Formula & Symmetry & Case & Functional & Remark & Surface formation energy [J m-2] \\
\hline
RuAs & Pnma & (111) surface & DFT (r2SCAN) & - & 1.4 \\
(001)-oriented BaAg$_2$F$_4$ surface & Pnma, orthorhombic & - & DFT (r2SCAN) & - & 0.4 \\
CrB-type ZrAl & Cmcm & (001) surface, ending in ZrAl over ZrAl & DFT (r2SCAN) & - & 1.8 \\
rhombohedral BiAlO3 & R3c & (0001) surface & r2SCAN+rVV10 & - & 1.5 \\
(0001)-oriented Ca$_3$Sn$_2$Te$_4$ surface & R$\bar{3}$m, rhombohedral & - & DFT (r2SCAN) & - & 0.5 \\
MnFeRuO6 & P312 & (0001) surface & r2SCAN+U & - & 0.9 \\
(100)-oriented Y$_2$Ni$_2$Cu$_3$ surface & C2/m, monoclinic & film 4.4 angstroms in thickness & DFT (r2SCAN) & - & 1.1 \\
(102)-oriented CsPO$_2$N$_2$H$_4$ surface & P4$_3$2$_1$2, tetragonal & - & DFT (r2SCAN) & - & 0.2 \\
(212)-oriented Fe$_3$ZnSb$_8$ surface & P2/m, monoclinic & - & DFT (r2SCAN) & - & 0.6 \\
KH2N & P21212 & (010) surface, 10.5 Å film & DFT (PBEsol) & - & 0.1 \\
(10$\bar{1}$0)-oriented ScAgGa surface & P$\bar{6}$2m, hexagonal & film 12.8 angstroms in thickness & r2SCAN+D3(BJ) & - & 1.7 \\
barium lead oxide (BaPbO$_3$) & Imma, orthorhombic & (001) surface plane & DFT (r2SCAN) & - & 1.0 \\
(001)-oriented In$_{14}$CrGe$_6$S$_{28}$ surface & P$\bar{1}$, triclinic & - & DFT (r2SCAN) & - & 0.2 \\
Li3NiIr5Zn & Cm & (001) surface, no spin & DFT (PBEsol) & - & 1.9 \\
(0001)-oriented BaMgPbAs$_2$ surface & R$\bar{3}$m, rhombohedral & - & r2SCAN+rVV10 & - & 0.2 \\
(11$\bar{2}$)-oriented CdAu$_2$GeTeSe$_3$ surface & Cm, monoclinic & - & r2SCAN+rVV10 & - & 0.3 \\
WMoSe2S2 & P3m1 & (01-15) surface & r2SCAN+rVV10 & may be polar & 1.2 \\
NdPtGa & Pnma & (101) surface, ending in NdPt over Nd & DFT (r2SCAN) & - & 1.0 \\
(100)-oriented Bi$_2$SeS$_2$ surface & Pnma, orthorhombic & - & r2SCAN+rVV10 & - & 0.3 \\
W4Mo5 & I4/mmm & (110) surface, 6.7 Å film & EAM (force field) & - & 2.3 \\
Cu2InGaO4 & P-3m1 & (01-11) surface, ending in half a plane of Ga over O & DFT (r2SCAN) & - & 1.0 \\
(101)-oriented Cu$_2$TiO$_3$ surface & P4/mmm, tetragonal & - & DFT (r2SCAN) & may be polar & 0.7 \\
strontium tellurate (SrTeO$_4$) & C2/c, monoclinic & (001) surface plane, film 4.1 angstroms in thickness & SevenNet-0 (machine-learned potential) & - & 0.5 \\
FePd8 & I4/mmm & (211) surface & DFT (r2SCAN) & - & 1.8 \\